According to r2SCAN+rVV10, the magnesium indium telluride Mg₃InTe₄ (I4̄2m, #121) has a cell volume V (Z = 2) of 563.2 Å³ and a volume per atom of 35.20 Å³.
At the r2SCAN+rVV10 level, o-CsCu₅S₃ shows a cell volume V of 327.4 Å³ and a number of formula units Z of 2.
At the PET-OMat-S (machine-learned potential) level, Zr₂Co₂Li intermetallic (Immm, #71) shows a cell volume V of 157.1 Å³ and a number of formula units Z of 2.
At the PET-MAD-S 1.6+D3(BJ) (machine-learned potential) level, Se₃Cl₂ (P2₁/c, #14) shows a cell volume V of 524.7 Å³ and a number of atoms in the cell of 20.
At the DFT (r2SCAN) level, LiAuF6 (P21/c) shows a cell volume V (Z = 2) of 201.8 Å³ and a volume per atom of 12.61 Å³.
According to DFT (r2SCAN), Ca₂CuIn intermetallic (P4/mmm, #123) has a cell volume V of 100.4 Å³ and a number of atoms in the cell of 4.
At the DFT (r2SCAN) level, Co7Au2 (P-31m) shows a cell volume V of 114.0 Å³, a number of formula units Z of 1 and a volume per atom of 12.66 Å³.
At the PET-OMat-S (machine-learned potential) level, In2CdTe2 (P21/m) shows a cell volume V of 319.5 Å³, a number of formula units Z of 2 and a volume per atom of 31.95 Å³.
At the r2SCAN+rVV10 level, the potassium thallium tantalum chloride KTlTaCl₆ (P3̄1c, #163) shows a cell volume V of 544.0 Å³ and a number of formula units Z of 2.
According to DFT-PBEsol, GeSi₃O₈ (P2/m, #10) has a cell volume V of 98.91 Å³ and a number of formula units Z of 1.
According to DFT-PBEsol, FeCo2Pt3Ni2 (P4mm) has a cell volume V (Z = 1) of 99.38 Å³ and a volume per atom of 12.42 Å³.
According to PET-OMat-S (machine-learned potential), Cu₂HgGeSTe₂Se (Cm, #8) has a cell volume V (Z = 2) of 412.5 Å³.